Simulation summary

1. Mg14Rh6IrCu21 [R-3]: RPBE (remark: −1.09 eV on another face) RPBE-calculated adsorption energy E_ads for OH -0.64 eV